Calculated properties

KB3O5 (P21/c) by vdW-DF-cx -> unit cell volume (108 atoms) 1307 Å³, volume per atom 12.10 Å³
O₆SnSr₂Ti (I4/m) by SevenNet-l3i5 (machine-learned potential) -> unit cell volume (Z = 2) 259.8 Å³
AgMg₂O₆Pu (R3) by DFT-r2SCAN -> unit cell volume (hexagonal axes, Z = 3) 367.5 Å³
Cd₃Pd (Pm3̄m) by DFT-PBE -> unit cell volume 76.34 Å³, number of formula units Z 1, volume per atom 19.09 Å³
CoPd₃ (Cmmm) by DFT-PBEsol -> unit cell volume 109.8 Å³, number of formula units Z 2
Bi₂O₅Sr₂ (Pnma) by DFT-r2SCAN -> unit cell volume 682.6 Å³, number of formula units Z 4, volume per atom 18.96 Å³
Hf2MoPd (P4/mmm) by rev-vdW-DF2 -> unit cell volume 71.54 Å³, number of formula units Z 1, volume per atom 17.88 Å³
LaSSe (P2₁/c) by r²SCAN+rVV10 -> unit cell volume 291.2 Å³, number of atoms in the cell 12, volume per atom 24.27 Å³
GeLi₂MgO₄ (P2₁/c) by DFT-r2SCAN -> unit cell volume (32 atoms) 355.2 Å³
AlAsIn₃P₃ (Cm) by DFT-PBEsol -> unit cell volume (16 atoms) 394.5 Å³
Lu₂Ni₁₇ (R3̄m) by DFT-r2SCAN -> unit cell volume (hexagonal axes, 57 atoms) 685.7 Å³
PuCm₂O₅ (R3̄m) by DFT-r2SCAN -> unit cell volume (hexagonal axes) 342.7 Å³, number of atoms in the cell 24, volume per atom 14.28 Å³
Al₄GaN₅ (Imm2) by DFT (LDA) -> unit cell volume 210.7 Å³, number of formula units Z 2
CsS₃Ta (P6₃mc) by r²SCAN+rVV10 -> unit cell volume (Z = 2) 274.9 Å³
As₃Cs₂K₄Rb₃ (P3̄m1) by r²SCAN+rVV10 -> unit cell volume 420.6 Å³, number of formula units Z 1
InB3N4 (Imm2) by optB88-vdW -> unit cell volume 187.1 Å³, number of formula units Z 2, volume per atom 11.69 Å³
BaCaO₃Pd (C2/c) by DFT-PBEsol -> unit cell volume (24 atoms) 362.8 Å³
Mg₅Sc₂Zr (I4/mmm) by DFT-r2SCAN -> unit cell volume (16 atoms) 360.2 Å³
LaZn₅ (P6/mmm) by PET-OMAD-S (machine-learned potential) -> unit cell volume (6 atoms) 104.1 Å³
Zr24W7MoN48 (Cm) by DFT-r2SCAN -> unit cell volume (160 atoms) 1998 Å³
B33 NiTi (Cmcm) by MACE-MPA-0 (machine-learned potential) -> unit cell volume (Z = 4) 110.5 Å³
CoHf₂₉N₄₀ (C2/m) by DFT-r2SCAN -> unit cell volume (140 atoms) 1820 Å³, volume per atom 13.00 Å³
AgRb₂S₄Ta (Fddd) by r²SCANh -> unit cell volume (64 atoms) 1937 Å³
La₃O₆Sc (R3̄) by MACE-MPA-0 (machine-learned potential) -> unit cell volume (hexagonal axes) 998.8 Å³, number of atoms in the cell 60